Computed values

## MgNb2Si2 (P4/mbm)
PET-OMat-S (machine-learned potential) results
lowest Γ-point phonon frequency excluding acoustic modes (imaginary reported as negative): 125.9 cm-1

## Hf2GeN (P63/mmc), biaxially strained by +2.4% in the (0001) plane, cell otherwise fixed
SevenNet-l3i5 (machine-learned potential) results
lowest Γ-point phonon frequency excluding acoustic modes (imaginary reported as negative): 45.29 cm-1

## WRh (Pmma)
PBEsol results
remark: doubtful: differences from other cells or methods may come from unequal k-meshes, smearings or other settings
lowest Γ-point phonon frequency excluding acoustic modes (imaginary reported as negative): 89.81 cm-1

## Hg4Be3Se2Te5 (R3m)
r2SCAN results
lowest Γ-point phonon frequency excluding acoustic modes (imaginary reported as negative): 12.12 cm-1